With PBEsol, we obtain for NiPt2Zr (No. 123) a formation enthalpy of -0.9 eV/atom. With r²SCAN, we obtain for W2C (No. 166) a formation enthalpy of 0.0 eV/atom. Experimentally, W2C (hexagonal) has a formation enthalpy of -26.4 kJ/mol (298 K).